Simulation summary

formula, symmetry, case, method, remark, result
LiLa₂Pt₄Ge₃, "P4̄m2, No. 115", -, r²SCAN, -, spectral extent of optical hyperbolicity 0.00 eV; mean imaginary dielectric constant ε₂ due to interband transitions at wavelengths of 800 to 2500 nm 33
Sr₂P₂S₆, "P2₁/c, No. 14", 300 K, r²SCAN, -, "lattice thermal conductivity 1.7 W m⁻¹ K⁻¹; monoisotopic lattice thermal conductivity 1.7 W m⁻¹ K⁻¹; lattice thermal conductivity of a polycrystal with 100 nm grains 1.2 W m⁻¹ K⁻¹; phonon thermal diffusivity 1.1 mm²/s; constant-volume volumetric heat capacity ρc_v 1.48 MJ/(m³ K); anharmonic linewidth/frequency (heat-capacity-weighted, %) 2.4"
GaN covered by amorphous Ga₀.₉Sr₀.₁O₁.₄₅, -, -, dielectric-dependent PBE0, a learned potential made the glass, computed insulator band gap 4.886 eV
Ag₂MgSnS₄, "P4̄2m, No. 111", -, r2SCAN with spin–orbit coupling, "The undoped crystal's own electrons and holes change the coefficient by 10 μV/K or more up to 10¹⁹ per cm³ at 900 K, and the second set's often at heavier doping and lower temperature too. Those values hang on the gap, and on giving electrons and holes the same relaxation time. r2SCAN usually makes a gap too narrow. HSE06 gives these bands a gap of 1.58 eV", σ/τ at zero doping and T = 600 K 0.00081 ×10¹⁸ per Ω m s; σ/τ at zero doping and T = 900 K 0.033 ×10¹⁸ per Ω m s
AuSn, "P2₁/m, No. 11", -, r²SCAN, -, optical absorption per unit volume of a small spherical particle in water between 400 and 700 nm 10 μm²/μm³; optical absorption per unit volume of a small spherical particle in water between 700 and 1350 nm 1.9 μm²/μm³
LaRhSn2, Cmcm, "(010) surface, ending in Sn over La", r²SCAN, -, electron work function 4.46 eV
PtSnSb, P2/m, -, r²SCAN, -, V_zz(Sn) -9.48 ×10²¹ V/m²; η_Q(Sn) 0.07; V_zz(Sb) 10.1 ×10²¹ V/m²; η_Q(Sb) 0.39; Sb quadrupolar coupling magnitude 133 MHz; highest ν_NQR(Sb) 38.8 MHz
ZrMo2O8, P-31c, -, r2SCAN+rVV10, -, closest Mo–O contact distance 1.71 Å; closest Zr–O contact distance 2.07 Å
P6₃/mmc MoSe₂(0001)/P3̄m1 BaMg₂As₂(0001) interface, -, -, r2SCAN+rVV10, -, ideal work of separation (W_sep) 0.435 J m-2; minimum distance across the interface d_min 2.92 Å; interface dipole 0.354 eV
CoRhAs₆, "C2/m, No. 12", -, r²SCAN, -, ΔH_f -0.38 eV atom⁻¹
La4Bi3, I-43d, "(110) surface, ending in half a plane of La over Bi", r2SCAN+rVV10, -, outward displacement of the outermost La atoms relative to the slab centre -0.34 Å
C6H18FeHgN4S5Sb2, P-1, -, r2SCAN+rVV10, -, C11 39.6 GPa; C12 11.6 GPa; C13 7.3 GPa; C22 32.5 GPa; C23 12.6 GPa; C33 31.7 GPa
ordered BaZr₀.₅Ti₀.₅O₃, "Fm3̄m, No. 225", O vacancy defect, DD-RSH-CAM, further charges may be stable, charge-state transition level (+/2+) referenced to the VBM 4.17 eV; charge-state transition level (+/2+) under the CBM 0.71 eV; charge-state transition level (0/+) referenced to the VBM 4.45 eV; charge-state transition level (0/+) under the CBM 0.44 eV
MnCoNi2, P4/mmm, -, r²SCAN, -, compression modulus 174 GPa
CoIr₆Zn, "C2/m, No. 12", -, r²SCAN, -, V_zz(Co) 4.99 ×10²¹ V/m²; η_Q(Co) 0.23; Co quadrupolar coupling magnitude 50.7 MHz; highest ν_NQR(Co) 10.8 MHz; V_zz(Zn) -0.20 ×10²¹ V/m²; η_Q(Zn) 0.32
TaV₂Sb, "P4₂/mmc, No. 131", -, r²SCAN, -, optical absorption per unit volume of a small spherical particle in water between 400 and 700 nm 11 μm²/μm³; optical absorption per unit volume of a small spherical particle in water between 700 and 1350 nm 3.5 μm²/μm³
Hf₂TaS₄Se₂, "P3̄m1, No. 164", "Te incorporated on the S sublattice (site 1 of 2), 6.25% Te doping", MS1, "doubtful: the k-mesh, or the interpolation on it, may be too coarse", N(E) within ~0.4 eV of E_F 0.254 states/eV per atom
SrCa₂MgRh, "P4/mmm, No. 123", -, r²SCAN, -, mean Bader basin volume V_Bader of Sr 30.7 Å³; mean Bader basin volume V_Bader of Ca 19.1 Å³; mean Bader basin volume V_Bader of Mg 19.9 Å³; mean Bader basin volume V_Bader of Rh 67.4 Å³
MnFe₂F₈, "I4̄2m, No. 121", -, r2SCAN+U, -, magnetic moment per atom 0.00 μB per atom
HfTaNbC₃, "P3m1, No. 156", -, r²SCAN, -, density ρ 11.68 g/cm^3; E_hull (compound itself excluded from the hull) 4 meV per atom; energy of cohesion 8.10 eV atom⁻¹; total density of states (TDOS) at E_F 0.25 per eV per atom
CsBiUO6, Imma, -, HSE06, -, cell volume per atom 18.4 A^3/atom
ordered CdS₀.₂₅Se₀.₇₅, "P3m1, No. 156", -, PBEsol, -, single-crystal elastic constant C33 85.35 GPa; single-crystal elastic constant C44 13.04 GPa; Poisson's ratio ν_H in the Hill approximation 0.371; polycrystalline longitudinal sound velocity 3.695 km/s; transverse acoustic velocity v_T in polycrystalline form 1.671 km/s; Debye temperature from elastic constants 186.2 K
TiNbCo5Pt, Pmm2, -, MS1, doubtful: it includes the strain energy of another functional's geometry, ΔH_f -0.37 eV atom⁻¹
LaMgSi2, I41/amd, "(001) surface, ending in 2 Mg over Si", r²SCAN, -, electron work function 3.92 eV
RbNaO, "P4/nmm, No. 129", n-type conduction, r2SCAN with spin–orbit coupling, -, (PF/τ)_max (300 K) 2.4 ×10¹⁰ W/(m K² s); (PF/τ)_max (600 K) 6.7 ×10¹⁰ W/(m K² s); (PF/τ)_max (900 K) 12 ×10¹⁰ W/(m K² s)
CuNb2O6, P-1, -, r2SCAN and HSE06, -, ν of the strongest IR band 514 cm^-1; integrated IR intensity (strongest peak) 3021 km/mol; combined IR intensity of all vibrational modes 11133 km/mol; highest polar LO phonon frequency 932 cm^-1
Sc₂Mg₇, "P3̄1m, No. 162", -, r²SCAN, -, N(E_F) 0.51 per eV per atom
Ta6Nb, R-3, -, r²SCAN, -, L* value 69; a* value 10; CIE b* -4; CIELAB chroma C* 11
glassy SnTe₉, -, -, r2SCAN+rVV10, a learned potential made the glass; this method failed its lab check; its conductivities tend to be low, Allen-Feldman thermal conductivity at room temperature 0.149 W m⁻¹ K⁻¹; thermal diffusivity α at room temperature 0.132 mm²/s
Cu₂ZrTe₃, "C2/m, No. 12", "Te self-interstitial, in the growth environment that most promotes this defect", r2SCAN+rVV10 with HSE06 band edges, further charges may be stable, E_form at the VBM (q = 0) 1.66 eV
Sc6CuZn5, Cmmm, -, r²SCAN, -, shear modulus G 48.7 GPa; Young's modulus 122 GPa; lateral contraction ratio ν 0.26; density ρ 5.01 g/cm^3; K 84.3 GPa; universal elastic anisotropy index 1.1
Rb₂SCl₄IBr, "I4mm, No. 107", -, HSE06, -, minimum optical phonon frequency ω_min at the Γ point (imaginary modes negative) 11.96 cm^-1